GaNaSi2N4 [I-4]
functional: hybrid DFT (HSE06)
computed E_gap: 4.12 eV

HgNa2CsF6 [C2/m]
functional: hybrid DFT (HSE06)
computed E_gap: 1.73 eV

MnB [Cmcm]
functional: HSEsol
computed E_gap: 0.00 eV
measured: MnB (Pnma): band gap = 0 eV (a metal, no gap)

GaCo4Fe7 [P4/mmm]
functional: DFT (r2SCAN)
computed E_gap: 0.00 eV